Calculated properties

Crystal, Symmetry, experiment, Theory, Result
tetragonal InMg2AgSe4, "I-42m, tetragonal", -, r2SCAN+rVV10, shear modulus 14.5 GPa; Young's modulus 39.9 GPa; Poisson ratio 0.37; density 4.55 g/cm³; hydrostatic bulk modulus 51.9 GPa; universal anisotropy index 1.2
triclinic sodium orthoplumbate, "P-1, triclinic", -, r2SCAN, shear modulus 22.6 GPa; Young's modulus 59.0 GPa; Poisson ratio 0.30; density 4.34 g/cm³; hydrostatic bulk modulus 49.5 GPa; universal anisotropy index 0.31
orthorhombic Ga3Fe2N5, "Imm2, orthorhombic", -, r2SCAN, shear modulus 86 GPa; Young's modulus 223 GPa
rhombohedral Er2Cs3Br9, "R-3c, rhombohedral", -, r2SCAN+rVV10, shear modulus 8.2 GPa; Young's modulus 21.1 GPa; Poisson ratio 0.29; density 4.85 g/cm³; hydrostatic bulk modulus 16.3 GPa; universal anisotropy index 0.57
triclinic Rb10K9InN60, "P1, triclinic", -, r2SCAN+rVV10, shear modulus 12 GPa; Young's modulus 32 GPa
orthorhombic ScSe5, "Cmcm, orthorhombic", -, r2SCAN+D4, shear modulus 8 GPa; Young's modulus 22 GPa
cubic Pt7Mn, "Fm-3m, cubic", -, r2SCAN, shear modulus 72 GPa; Young's modulus 197 GPa
monoclinic Zn3TeS2, "Cc, monoclinic", -, r2SCAN, shear modulus 31.7 GPa; Young's modulus 82.0 GPa; Poisson ratio 0.29; density 4.82 g/cm³; hydrostatic bulk modulus 66.2 GPa; universal anisotropy index 0.81
Li2Ca2Si5O13, P-1, -, r2SCAN, shear modulus 47.8 GPa; Young's modulus 120 GPa; Poisson ratio 0.25; density 2.74 g/cm³; hydrostatic bulk modulus 80.1 GPa; universal anisotropy index 0.53
rhombohedral SmKTe2, "R-3m, rhombohedral", -, r2SCAN+rVV10, shear modulus 19.7 GPa; Young's modulus 48.8 GPa; Poisson ratio 0.24; density 5.12 g/cm³; hydrostatic bulk modulus 31.0 GPa; universal anisotropy index 0.95
monoclinic trisilicon tetranitride, "C2/m, monoclinic", "Si3N4 (P63/m): Young's modulus = 310 GPa (ceramic, hot-pressed, >95% Si3N4); Si3N4 (β, P63/m): shear modulus = 122 GPa", r2SCAN, shear modulus 101 GPa; Young's modulus 252 GPa
CoTi4S8, C2/m, -, r2SCAN, shear modulus 47.9 GPa; Young's modulus 115 GPa; Poisson ratio 0.20; density 3.67 g/cm³; hydrostatic bulk modulus 61.8 GPa; universal anisotropy index 0.54